At the DFT (LDA) level, D022-ordered Ni3Cr shows a conventional cell volume (Z = 2) of 81.28 Å³. According to PET-OMAD-S (machine-learned potential), BiIn2Ti5 in Fmmm, no. 69 has a unit cell volume (32 atoms) of 583.4 Å³. According to rev-vdW-DF2, GeSb2 in Pbam, no. 55 has a unit cell volume (24 atoms) of 718.6 Å³ and a volume per atom of 29.94 Å³. According to DFT-PBEsol, LN-type SnZnO3 has a unit cell volume (hexagonal axes) of 339.4 Å³ and a number of formula units Z of 6. At the r2SCAN+rVV10 level, Bi2ZnSr in I4/mmm, no. 139 shows a volume of the conventional unit cell (Z = 4) of 468.2 Å³. According to r2SCAN+D4, CaSr4O5 in I4/m, no. 87 has a volume of the unit cell of 327.9 Å³, a number of formula units Z of 2 and a volume per atom of 16.39 Å³. At the PET-OMAD-S (machine-learned potential) level, RhNiMo6 in Pm-3, no. 200 shows a volume of the unit cell (8 atoms) of 116.3 Å³ and a volume per atom of 14.54 Å³. At the DFT-r2SCAN level, Ca3Pd3TlPb2 in Amm2 shows a unit cell volume (Z = 2) of 418.7 Å³.